Compound & Space group & Method & Minimum optical phonon frequency ω_min at the Γ point (imaginary modes negative) [cm^-1] \\
\hline
Y2PdAg & P4/mmm & LDA & 86.61 \\